* NiFeO(PO4) (Pnma): r2SCAN+U hole eff. mass (a direction) 1.6 m₀, mh* along b 1.7 m₀, hole effective mass along the c axis 14 m₀
* CaAg2CuF8 (I-4): PBEsol+DMFT largest paramagnetic-state d-shell local moment at long times 0.979 Bohr magnetons, maximum equal-time d-shell moment 0.995 Bohr magnetons
* Nb₂S₉ (P1̄, No. 2), H interstitial: DFT-HSE06 E(+/0) - E_VBM 0.54 eV, donor ionization energy (+/0) 1.50 eV, acceptor ionization energy (0/−) 0.65 eV, E_CBM - E(0/−) 1.40 eV
* KTaO₃ (potassium metatantalate) (Pm3̄m, No. 221): revPBE+D3 (remark: without LO-TO splitting) highest-frequency Γ mode without LO–TO splitting 521 cm^-1; vs measured: highest zone-centre phonon = 838 cm⁻¹ (cubic perovskite, 232 K, infrared reflectance)
* UNp₂O₆ (Immm, No. 71): r2SCAN shifted to the HSE06 gap a-axis refractive index at 589 nm 2.86, index of refraction for b-polarized light (589 nm) 3.72, RI at 589 nm (along c) 4.36
* orthorhombic silver gallium disulfide, Sr on the Ag site, Δμ at the growth limit of lowest defect ΔHf: r2SCAN with HSE06 band edges defect formation enthalpy with the Fermi energy at midgap 1.22 eV
* Rb₃CmO₄ (P2/c, No. 13): DFT-r2SCAN CBM effective mass 4.10 m₀
* IrO₂ (110)/MoS₂ monolayer contact: r2SCAN+rVV10 unrelaxed work of adhesion 0.685 J/m², out-of-plane spacing between the 2D layer and the electrode 2.05 Å, contact work function 6.01 eV, vacuum level change (sheet-covered minus bare surface) -0.708 eV
* RuCuO₄ (Pnc2, No. 30), Sn on the Ru site, 1/4 substitution: r2SCAN+rVV10 (remark: doubtful: it includes the strain energy of another functional's geometry) substitutional energy -0.65 eV
* KNaSe₆At₂ (R3, No. 146): DFT-PBEsol (remark: without LO-TO splitting) highest-frequency Γ mode without LO–TO splitting 252 cm^-1
* Ba₂Pd₄GeBi₃ (P4̄m2, No. 115): r2SCAN+rVV10 ε″ (interband, 0.5 eV) 69, ε″ (interband, 0.75 eV) 36, ε″ (interband, 1 eV) 25, ε″ (interband, 1.25 eV) 21, ε″ (interband, 1.5 eV) 14, ε″ (interband, 2 eV) 7.4
* 4H-carborundum, C-on-Si antisite neighboring Mg on the Si site: DFT-r2SCAN Eb (energy released on pairing) for C_{Si}⁰ + Mg_{Si}⁺ → (C_{Si}-Mg_{Si})⁺ 0.48 eV, Eb (energy released on pairing) for C_{Si}⁰ + Mg_{Si}⁰ → (C_{Si}-Mg_{Si})⁰ 0.47 eV, Eb (energy released on pairing) for C_{Si}⁰ + Mg_{Si}⁻ → (C_{Si}-Mg_{Si})⁻ 0.42 eV, Eb (energy released on pairing) for C_{Si}⁰ + Mg_{Si}²⁻ → (C_{Si}-Mg_{Si})²⁻ 0.06 eV
* BiInO2 (R-3m): DFT-r2SCAN elastic stiffness C11 197 GPa, elastic stiffness C12 89.7 GPa, elastic stiffness C13 65.3 GPa, elastic stiffness C33 297 GPa, elastic stiffness C44 20.1 GPa, elastic stiffness C14 -0.6 GPa
* Sn₂Ge₅Si₅ (P4̄m2, No. 115), neutral Ge-on-Si antisite (next to 4 Sn), 48-atom supercell, referenced to the pure elements: SevenNet-0 (machine-learned potential) E_form -0.21 eV
* Bi₂InSe₄ (R3̄m, No. 166): r2SCAN+rVV10 E_f -0.44 eV atom⁻¹
* Ag₆MoBr₁₂ (R3̄, No. 148): DFT-HSE06 calculated bandgap Eg for a single spin orientation 1.60 eV
* CaLaAuCd (F4̄3m, No. 216): DFT-PBEsol (remark: without LO-TO splitting) highest-frequency Γ mode without LO–TO splitting 168 cm^-1
* CuCoSe₄ (P2₁/c, No. 14): DFT-r2SCAN modulus of elasticity in shear 43.6 GPa, Young's modulus 111 GPa, Poisson ratio (ν) 0.28, ρ_calc 6.77 g/cc, hydrostatic bulk modulus 82.1 GPa, A^U 0.10
* MgV4O10 (Pm): r2SCAN+U E_hull 60 meV atom⁻¹, ρ_calc 3.66 g/cc
* PdScTe₃ (Cm, No. 8): r2SCAN+rVV10 ρ_calc 6.70 g/cc, E_hull (compound itself excluded from the hull) 22 meV atom⁻¹, cohesion energy 4.11 eV atom⁻¹, total DOS at the Fermi energy 0.32 per eV per atom
* Al2TeS4 (I4/m), at 600 K: DFT-r2SCAN median mean free path of heat carriers 25 nm, κ-weighted median phonon speed 2.5 km/s, median relaxation time τ of the heat carriers 10 ps
* Cu₂ZnSi₀.₃₇₅Ge₀.₆₂₅S₄ (Pmn2₁, No. 31), substitutionally disordered alloy: DFT-HSE06 calculated band-gap energy (incl. SOC) 2.01 eV, calculated Eg bowing factor 0.43 eV
* ErBiI₆ (C2, No. 5): r2SCAN+rVV10 intralayer electron effective mass 1.9 m₀, n-type DOS effective mass 2.6 m₀, conduction band effective density of states Nc at room temperature 1.1e+20 cm⁻³, splitting between the lowest and second-lowest conduction bands 0.16 eV, hole effective mass mp* 1.5 m₀, mh* (∥ layers) 1.5 m₀
* Mn2TiS4 (Cm): DFT-r2SCAN elastic stiffness C11 95.7 GPa, elastic stiffness C12 31.1 GPa, elastic stiffness C13 38.3 GPa, elastic stiffness C22 133 GPa, elastic stiffness C23 32.4 GPa, elastic stiffness C33 104 GPa